Calculated properties

crystal & space group & system & method & result \\
\hline
CaYPt2 & P4/mmm & - & LDA & lowest optical phonon at the zone centre (negative if imaginary) 78.59 cm⁻¹ \\
orthorhombic Ti2WAl5 & Pmmm, #47 & - & HSE12s & lowest optical phonon at the zone centre (negative if imaginary) 146.8 cm⁻¹ \\
tetragonal KCsLiVTe4 & I-4, #82 & - & r²SCAN & lowest optical phonon at the zone centre (negative if imaginary) 22.66 cm⁻¹ \\
trigonal Cs2LiInCl6 & P-3m1, #164 & +1.5% uniaxial strain along [1-100] & r²SCAN & lowest optical phonon at the zone centre (negative if imaginary) 35.48 cm⁻¹ \\
tetragonal Mg2Rh4AlSi & P4/mmm, #123 & - & PBEsol & lowest optical phonon at the zone centre (negative if imaginary) 137.1 cm⁻¹; resistivity from phonons at 300 K (in the basal plane) 3.443 μΩ cm; resistivity from phonons at 300 K (along c) 3.680 μΩ cm; electron-phonon coupling constant λ 0.064; electrons' mean free path at 300 K 59.42 nm \\
trigonal Al3PAs2 & P3m1, #156 & -1% uniaxial strain along [1-100] & r²SCAN & lowest optical phonon at the zone centre (negative if imaginary) 72.42 cm⁻¹; mean lattice thermal conductivity at 300 K 61.32 W/(m K); lattice thermal conductivity across the c axis at 300 K 68.32 W/(m K); lattice thermal conductivity along the c axis at 300 K 47.32 W/(m K); mean lattice thermal conductivity at 300 K with a single isotope of each element 61.32 W/(m K) \\
cubic Ti3SnO8 & P-43m, #215 & - & r²SCAN & lowest optical phonon at the zone centre (negative if imaginary) -218.3 cm⁻¹ \\
Cd2STe & Pmn21 & at 1.5 GPa & PBEsol & lowest optical phonon at the zone centre (negative if imaginary) 28.30 cm⁻¹ \\
monoclinic Cu2SnSeS2 & Cc, #9 & - & PET-OMAD-S (machine-learned potential) & lowest optical phonon at the zone centre (negative if imaginary) 45.94 cm⁻¹ \\
rhombohedral ordered In0.75Al0.25P0.5As0.5 & R3m, #160 & - & PBEsol & lowest optical phonon at the zone centre (negative if imaginary) 39.73 cm⁻¹ \\
CdHg4Se3Te2 & Imm2 & +1.6% biaxial strain in the (001) plane & PBEsol & lowest optical phonon at the zone centre (negative if imaginary) 17.84 cm⁻¹ \\
monoclinic SnMoS4 & Cm, #8 & +4.5% biaxial strain in the (100) plane & rVV10 & lowest optical phonon at the zone centre (negative if imaginary) 56.31 cm⁻¹ \\